## Ti8C5 in R-3m
DFT-r2SCAN results
λep⟨(ħω)²⟩ in r²SCAN, including any correction for spin–orbit coupling: 399 meV²
logarithmic average phonon frequency ω_log: 38.9 meV

## Al1 La1 in Cmcm, #63
DFT-r2SCAN results
λep⟨(ħω)²⟩ in r²SCAN, including any correction for spin–orbit coupling: 61 meV²
α²F-weighted log-average phonon energy from r2SCAN, including any correction for SOC: 12.5 meV
Bc(0 K): 0 mT